First-principles data

r²SCAN predicts that the 121Sb Mössbauer spectrum of Zr10RhSb5 in I422 has an average isomer shift relative to InSb of 2.30 mm/s.

r²SCAN predicts that Sr<sub>2</sub>HfSe<sub>4</sub> in I4/mmm, #139 has a harmonic average of the effective mass of holes over crystal directions of 0.662 m0.

PBEsol predicts that WRh<sub>2</sub> in Immm, #71 (keeping the WCo<sub>2</sub> lattice) has a DOS near E<sub>F</sub> (about ±0.2 eV) of 0.786 states/eV per atom and a Fermi velocity averaged over the Fermi surface of 4.889 10⁵ m/s.

r2SCAN+rVV10 predicts that Cs<sub>2</sub>SiP<sub>2</sub> in Ibam, #72 has a C<sub>44</sub> of 0.3 GPa, a C<sub>55</sub> of 15.8 GPa and a C<sub>66</sub> of 2.0 GPa.

MACE-MPA-0 (machine-learned potential) gives GeP<sub>2</sub> in Pa-3, #205 (at p = 8 GPa) a frequency of the lowest Γ-point optical mode (negative values denote imaginary frequencies) of 100.4 cm-1.

r2SCAN with HSE06 band edges predicts that a Mo vacancy defect (Vac<sub>Mo</sub>) in α-Bi<sub>2</sub>Mo<sub>3</sub>O<sub>12</sub> (4e position (0.26, 0.13, 0.8), grown under conditions most conducive to this defect) has a defect formation energy ΔH<sub>D</sub>,q (q = +1, E<sub>F</sub> = E<sub>V</sub>) of 5.10 eV, a defect formation energy ΔH<sub>D</sub>,q (q = -1, E<sub>F</sub> = E<sub>V</sub>) of 7.40 eV, a defect formation energy ΔH<sub>D</sub>,q (q = -2, E<sub>F</sub> = E<sub>V</sub>) of 8.76 eV and a defect formation energy ΔH<sub>D</sub>,q (q = -3, E<sub>F</sub> = E<sub>V</sub>) of 11.37 eV.

r²SCAN predicts that Y3Mg3Ni2 in C2/m has an electric field gradient (EFG) V<sub>zz</sub> at nickel nuclei of 3.08 ×10²¹ V/m², an asymmetry parameter of the electric field gradient at Ni of 0.11, a Ni quadrupolar coupling magnitude of 12.0 MHz and a maximum nickel nuclear quadrupole resonance (NQR) frequency of 6.04 MHz.

r2SCAN+rVV10 predicts that C<sub>8</sub>H<sub>4</sub>O<sub>4</sub>Zn in P2<sub>1</sub>/c, #14 has a first-order pressure coefficient of the electronic gap of -75.4 meV/GPa, a theoretical change in band gap per unit volumetric strain of 1.25 eV, a theoretical hydrostatic deformation potential of the lowest direct gap (dE/d ln V) of 1.03 eV and a bulk modulus −V(∂P/∂V) of 16.5 GPa.